{"compound": "CdGe2MgP4", "space_group": "I-4", "system": "n-type carriers", "method": "HSE06 + spin-orbit coupling", "Seebeck coefficient (1e+18 cm⁻³ doping, 300 K) [μV/K]": -501, "Seebeck coefficient (1e+19 cm⁻³ doping, 300 K) [μV/K]": -312, "Seebeck coefficient (1e+20 cm⁻³ doping, 300 K) [μV/K]": -149, "Seebeck coefficient (1e+21 cm⁻³ doping, 300 K) [μV/K]": -57}
{"compound": "Ca2HfO6Ti", "space_group": "P2_1/c", "system": "valence-band holes", "method": "HSE06 + spin-orbit coupling", "Seebeck coefficient (1e+18 cm⁻³ doping, 300 K) [μV/K]": 593, "Seebeck coefficient (1e+19 cm⁻³ doping, 300 K) [μV/K]": 397, "Seebeck coefficient (1e+20 cm⁻³ doping, 300 K) [μV/K]": 220, "Seebeck coefficient (1e+21 cm⁻³ doping, 300 K) [μV/K]": 105}
{"compound": "CsMgH3", "space_group": "R-3m", "system": "holes", "method": "r2SCAN + spin-orbit coupling", "Seebeck coefficient (1e+18 cm⁻³ doping, 300 K) [μV/K]": 647, "Seebeck coefficient (1e+19 cm⁻³ doping, 300 K) [μV/K]": 449, "Seebeck coefficient (1e+20 cm⁻³ doping, 300 K) [μV/K]": 256, "Seebeck coefficient (1e+21 cm⁻³ doping, 300 K) [μV/K]": 93}
{"compound": "SrAu2F12", "space_group": "P-4m2", "system": "electrons", "method": "HSE06 + spin-orbit coupling", "Seebeck coefficient (1e+18 cm⁻³ doping, 300 K) [μV/K]": -586, "Seebeck coefficient (1e+19 cm⁻³ doping, 300 K) [μV/K]": -389, "Seebeck coefficient (1e+20 cm⁻³ doping, 300 K) [μV/K]": -212, "Seebeck coefficient (1e+21 cm⁻³ doping, 300 K) [μV/K]": -91}
{"compound": "alpha-OSn", "system": "valence-band holes", "method": "HSE06 + spin-orbit coupling", "Seebeck coefficient (1e+18 cm⁻³ doping, 300 K) [μV/K]": 464, "Seebeck coefficient (1e+19 cm⁻³ doping, 300 K) [μV/K]": 367, "Seebeck coefficient (1e+20 cm⁻³ doping, 300 K) [μV/K]": 172, "Seebeck coefficient (1e+21 cm⁻³ doping, 300 K) [μV/K]": 32}
{"compound": "Mg(NO3)2·2H2O", "space_group": "P21/c", "system": "holes", "method": "r2SCAN + spin-orbit coupling", "remark": "The holes are so heavy that they may hop rather than move in bands, which the calculation assumes", "Seebeck coefficient (1e+18 cm⁻³ doping, 300 K) [μV/K]": 800, "Seebeck coefficient (1e+19 cm⁻³ doping, 300 K) [μV/K]": 602, "Seebeck coefficient (1e+20 cm⁻³ doping, 300 K) [μV/K]": 404, "Seebeck coefficient (1e+21 cm⁻³ doping, 300 K) [μV/K]": 212}
{"compound": "AsBiSe2Te", "space_group": "R3m", "system": "n-type carriers", "method": "r2SCAN + spin-orbit coupling", "remark": "The undoped crystal's own electrons and holes change the coefficient by 10 μV/K or more up to 10¹⁹ per cm³ at 600 K and up to 10¹⁹ at 900 K, and the second set's often at heavier doping and lower temperature too. Those values hang on the gap, and on giving electrons and holes the same relaxation time. r2SCAN usually makes a gap too narrow. HSE06 gives these bands a gap of 0.24 eV", "Seebeck coefficient (1e+18 cm⁻³ doping, 300 K) [μV/K]": -197, "Seebeck coefficient (1e+19 cm⁻³ doping, 300 K) [μV/K]": -91, "Seebeck coefficient (1e+20 cm⁻³ doping, 300 K) [μV/K]": -58}
{"compound": "Na2Ba2B10O17(OH)2", "space_group": "C2", "system": "holes", "method": "r2SCAN + spin-orbit coupling", "remark": "The holes are so heavy that they may hop rather than move in bands, which the calculation assumes", "Seebeck coefficient (1e+18 cm⁻³ doping, 300 K) [μV/K]": 738, "Seebeck coefficient (1e+19 cm⁻³ doping, 300 K) [μV/K]": 539, "Seebeck coefficient (1e+20 cm⁻³ doping, 300 K) [μV/K]": 341, "Seebeck coefficient (1e+21 cm⁻³ doping, 300 K) [μV/K]": 137}
{"compound": "B6CdO18SnSr6", "space_group": "R-3", "system": "valence-band holes", "method": "HSE06 + spin-orbit coupling", "remark": "The holes are so heavy that they may hop rather than move in bands, which the calculation assumes", "Seebeck coefficient (1e+18 cm⁻³ doping, 300 K) [μV/K]": 780, "Seebeck coefficient (1e+19 cm⁻³ doping, 300 K) [μV/K]": 582, "Seebeck coefficient (1e+20 cm⁻³ doping, 300 K) [μV/K]": 383, "Seebeck coefficient (1e+21 cm⁻³ doping, 300 K) [μV/K]": 185}
{"compound": "ClOSc", "space_group": "Pmmn", "system": "valence-band holes", "method": "r2SCAN + spin-orbit coupling", "Seebeck coefficient (1e+18 cm⁻³ doping, 300 K) [μV/K]": 696, "Seebeck coefficient (1e+19 cm⁻³ doping, 300 K) [μV/K]": 499, "Seebeck coefficient (1e+20 cm⁻³ doping, 300 K) [μV/K]": 309, "Seebeck coefficient (1e+21 cm⁻³ doping, 300 K) [μV/K]": 144}
{"compound": "Ag2Al2SSe3", "space_group": "C2", "system": "n-type carriers", "method": "HSE06 + spin-orbit coupling", "Seebeck coefficient (1e+18 cm⁻³ doping, 300 K) [μV/K]": -280, "Seebeck coefficient (1e+19 cm⁻³ doping, 300 K) [μV/K]": -111, "Seebeck coefficient (1e+20 cm⁻³ doping, 300 K) [μV/K]": -29}
{"compound": "Ag2BaGeSTe3", "space_group": "P1", "system": "valence-band holes", "method": "r2SCAN + spin-orbit coupling", "remark": "The undoped crystal's own electrons and holes change the coefficient by 10 μV/K or more up to 10¹⁹ per cm³ at 600 K and up to 10¹⁹ at 900 K, and the second set's often at heavier doping and lower temperature too. Those values, of which some even have their sign reversed, hang on the gap, and on giving electrons and holes the same relaxation time. r2SCAN usually makes a gap too narrow. HSE06 gives these bands a gap of 0.65 eV", "Seebeck coefficient (1e+18 cm⁻³ doping, 300 K) [μV/K]": 418, "Seebeck coefficient (1e+19 cm⁻³ doping, 300 K) [μV/K]": 235, "Seebeck coefficient (1e+20 cm⁻³ doping, 300 K) [μV/K]": 81, "Seebeck coefficient (1e+21 cm⁻³ doping, 300 K) [μV/K]": 26}
{"compound": "K2Se3", "space_group": "Cmc2_1", "system": "valence-band holes", "method": "HSE06 + spin-orbit coupling", "Seebeck coefficient (1e+18 cm⁻³ doping, 300 K) [μV/K]": 648, "Seebeck coefficient (1e+19 cm⁻³ doping, 300 K) [μV/K]": 450, "Seebeck coefficient (1e+20 cm⁻³ doping, 300 K) [μV/K]": 254, "Seebeck coefficient (1e+21 cm⁻³ doping, 300 K) [μV/K]": 81}
{"compound": "AgCd2GaO4", "space_group": "I-42m", "system": "n-type carriers", "method": "HSE06 + spin-orbit coupling", "Seebeck coefficient (1e+18 cm⁻³ doping, 300 K) [μV/K]": -299, "Seebeck coefficient (1e+19 cm⁻³ doping, 300 K) [μV/K]": -127, "Seebeck coefficient (1e+20 cm⁻³ doping, 300 K) [μV/K]": -33}
{"compound": "Ca2O2Sb2Se3", "space_group": "C2/m", "system": "valence-band holes", "method": "HSE06 + spin-orbit coupling", "Seebeck coefficient (1e+18 cm⁻³ doping, 300 K) [μV/K]": 369, "Seebeck coefficient (1e+19 cm⁻³ doping, 300 K) [μV/K]": 182, "Seebeck coefficient (1e+20 cm⁻³ doping, 300 K) [μV/K]": 56}
{"compound": "Al2GeS", "space_group": "I-42d", "system": "n-type carriers", "method": "HSE06 + spin-orbit coupling", "Seebeck coefficient (1e+18 cm⁻³ doping, 300 K) [μV/K]": -417, "Seebeck coefficient (1e+19 cm⁻³ doping, 300 K) [μV/K]": -228, "Seebeck coefficient (1e+20 cm⁻³ doping, 300 K) [μV/K]": -86, "Seebeck coefficient (1e+21 cm⁻³ doping, 300 K) [μV/K]": -26}
{"compound": "CdGeAsP", "space_group": "Cc", "system": "holes", "method": "HSE06 + spin-orbit coupling", "Seebeck coefficient (1e+18 cm⁻³ doping, 300 K) [μV/K]": 345, "Seebeck coefficient (1e+19 cm⁻³ doping, 300 K) [μV/K]": 181, "Seebeck coefficient (1e+20 cm⁻³ doping, 300 K) [μV/K]": 95, "Seebeck coefficient (1e+21 cm⁻³ doping, 300 K) [μV/K]": 42}
{"compound": "InS", "space_group": "Pnnm", "system": "valence-band holes", "method": "r2SCAN + spin-orbit coupling", "Seebeck coefficient (1e+18 cm⁻³ doping, 300 K) [μV/K]": 497, "Seebeck coefficient (1e+19 cm⁻³ doping, 300 K) [μV/K]": 302, "Seebeck coefficient (1e+20 cm⁻³ doping, 300 K) [μV/K]": 128, "Seebeck coefficient (1e+21 cm⁻³ doping, 300 K) [μV/K]": 35}
{"compound": "Hf2S3Se3", "space_group": "Pm", "system": "n-type carriers", "method": "r2SCAN + spin-orbit coupling", "remark": "The undoped crystal's own electrons and holes change the coefficient by 10 μV/K or more up to 10¹⁹ per cm³ at 900 K, and the second set's often at heavier doping and lower temperature too. Those values hang on the gap, and on giving electrons and holes the same relaxation time. r2SCAN usually makes a gap too narrow. HSE06 gives these bands a gap of 1.21 eV", "Seebeck coefficient (1e+18 cm⁻³ doping, 300 K) [μV/K]": -578, "Seebeck coefficient (1e+19 cm⁻³ doping, 300 K) [μV/K]": -382, "Seebeck coefficient (1e+20 cm⁻³ doping, 300 K) [μV/K]": -202, "Seebeck coefficient (1e+21 cm⁻³ doping, 300 K) [μV/K]": -57}
{"compound": "GaInO6Zn3", "space_group": "R3m", "system": "n-type carriers", "method": "r2SCAN + spin-orbit coupling", "Seebeck coefficient (1e+18 cm⁻³ doping, 300 K) [μV/K]": -302, "Seebeck coefficient (1e+19 cm⁻³ doping, 300 K) [μV/K]": -128, "Seebeck coefficient (1e+20 cm⁻³ doping, 300 K) [μV/K]": -34}
{"compound": "AlF4Rb", "space_group": "P4/mbm", "system": "n-type carriers", "method": "r2SCAN + spin-orbit coupling", "Seebeck coefficient (1e+18 cm⁻³ doping, 300 K) [μV/K]": -405, "Seebeck coefficient (1e+19 cm⁻³ doping, 300 K) [μV/K]": -214, "Seebeck coefficient (1e+20 cm⁻³ doping, 300 K) [μV/K]": -68}
{"compound": "antarcticite (CaCl2·6H2O)", "system": "n-type carriers", "method": "r2SCAN + spin-orbit coupling", "Seebeck coefficient (1e+18 cm⁻³ doping, 300 K) [μV/K]": -394, "Seebeck coefficient (1e+19 cm⁻³ doping, 300 K) [μV/K]": -204, "Seebeck coefficient (1e+20 cm⁻³ doping, 300 K) [μV/K]": -64}
{"compound": "HfO4Ti", "space_group": "P2/c", "system": "n-type carriers", "method": "HSE06 + spin-orbit coupling", "Seebeck coefficient (1e+18 cm⁻³ doping, 300 K) [μV/K]": -702, "Seebeck coefficient (1e+19 cm⁻³ doping, 300 K) [μV/K]": -504, "Seebeck coefficient (1e+20 cm⁻³ doping, 300 K) [μV/K]": -308, "Seebeck coefficient (1e+21 cm⁻³ doping, 300 K) [μV/K]": -137}
{"compound": "S2Te", "space_group": "C2", "system": "n-type carriers", "method": "HSE06 + spin-orbit coupling", "Seebeck coefficient (1e+18 cm⁻³ doping, 300 K) [μV/K]": -511, "Seebeck coefficient (1e+19 cm⁻³ doping, 300 K) [μV/K]": -317, "Seebeck coefficient (1e+20 cm⁻³ doping, 300 K) [μV/K]": -147, "Seebeck coefficient (1e+21 cm⁻³ doping, 300 K) [μV/K]": -55}
{"compound": "Ag3Ca2O6Ta", "space_group": "C2/m", "system": "n-type carriers", "method": "r2SCAN + spin-orbit coupling", "Seebeck coefficient (1e+18 cm⁻³ doping, 300 K) [μV/K]": -442, "Seebeck coefficient (1e+19 cm⁻³ doping, 300 K) [μV/K]": -249, "Seebeck coefficient (1e+20 cm⁻³ doping, 300 K) [μV/K]": -91, "Seebeck coefficient (1e+21 cm⁻³ doping, 300 K) [μV/K]": -24}
{"compound": "K2Ag4S3", "space_group": "C2/m", "system": "electrons", "method": "r2SCAN + spin-orbit coupling", "remark": "The undoped crystal's own electrons and holes change the coefficient by 10 μV/K or more up to 10¹⁸ per cm³ at 600 K and up to 10¹⁹ at 900 K, and the second set's often at heavier doping and lower temperature too. Those values hang on the gap, and on giving electrons and holes the same relaxation time. r2SCAN usually makes a gap too narrow. HSE06 gives these bands a gap of 0.88 eV", "Seebeck coefficient (1e+18 cm⁻³ doping, 300 K) [μV/K]": -345, "Seebeck coefficient (1e+19 cm⁻³ doping, 300 K) [μV/K]": -164, "Seebeck coefficient (1e+20 cm⁻³ doping, 300 K) [μV/K]": -54}
{"compound": "BiRhS", "space_group": "P2_13", "system": "n-type carriers", "method": "HSE06 + spin-orbit coupling", "Seebeck coefficient (1e+18 cm⁻³ doping, 300 K) [μV/K]": -658, "Seebeck coefficient (1e+19 cm⁻³ doping, 300 K) [μV/K]": -460, "Seebeck coefficient (1e+20 cm⁻³ doping, 300 K) [μV/K]": -264, "Seebeck coefficient (1e+21 cm⁻³ doping, 300 K) [μV/K]": -90}
{"compound": "CsS2Sm", "space_group": "R-3m", "system": "n-type carriers", "method": "HSE06", "Seebeck coefficient (1e+18 cm⁻³ doping, 300 K) [μV/K]": -514, "Seebeck coefficient (1e+19 cm⁻³ doping, 300 K) [μV/K]": -318, "Seebeck coefficient (1e+20 cm⁻³ doping, 300 K) [μV/K]": -139, "Seebeck coefficient (1e+21 cm⁻³ doping, 300 K) [μV/K]": -36}
{"compound": "F6LiNb", "space_group": "R-3", "system": "n-type carriers", "method": "HSE06 + spin-orbit coupling", "remark": "The electrons are so heavy that they may hop rather than move in bands, which the calculation assumes", "Seebeck coefficient (1e+18 cm⁻³ doping, 300 K) [μV/K]": -860, "Seebeck coefficient (1e+19 cm⁻³ doping, 300 K) [μV/K]": -662, "Seebeck coefficient (1e+20 cm⁻³ doping, 300 K) [μV/K]": -463, "Seebeck coefficient (1e+21 cm⁻³ doping, 300 K) [μV/K]": -265}
{"compound": "YBiS3", "space_group": "P21/m", "system": "electrons", "method": "r2SCAN + spin-orbit coupling", "Seebeck coefficient (1e+18 cm⁻³ doping, 300 K) [μV/K]": -588, "Seebeck coefficient (1e+19 cm⁻³ doping, 300 K) [μV/K]": -390, "Seebeck coefficient (1e+20 cm⁻³ doping, 300 K) [μV/K]": -200, "Seebeck coefficient (1e+21 cm⁻³ doping, 300 K) [μV/K]": -53}
{"compound": "Cu2S3Sr2", "space_group": "C2/m", "system": "n-type carriers", "method": "r2SCAN + spin-orbit coupling", "remark": "The undoped crystal's own electrons and holes change the coefficient by 10 μV/K or more up to 10¹⁸ per cm³ at 900 K, and the second set's often at heavier doping and lower temperature too. Those values hang on the gap, and on giving electrons and holes the same relaxation time. r2SCAN usually makes a gap too narrow. HSE06 gives these bands a gap of 1.84 eV", "Seebeck coefficient (1e+18 cm⁻³ doping, 300 K) [μV/K]": -468, "Seebeck coefficient (1e+19 cm⁻³ doping, 300 K) [μV/K]": -274, "Seebeck coefficient (1e+20 cm⁻³ doping, 300 K) [μV/K]": -111, "Seebeck coefficient (1e+21 cm⁻³ doping, 300 K) [μV/K]": -22}
{"compound": "rhombohedral Ca3SiO5", "space_group": "R3m", "system": "holes", "method": "HSE06 + spin-orbit coupling", "Seebeck coefficient (1e+18 cm⁻³ doping, 300 K) [μV/K]": 693, "Seebeck coefficient (1e+19 cm⁻³ doping, 300 K) [μV/K]": 495, "Seebeck coefficient (1e+20 cm⁻³ doping, 300 K) [μV/K]": 298, "Seebeck coefficient (1e+21 cm⁻³ doping, 300 K) [μV/K]": 109}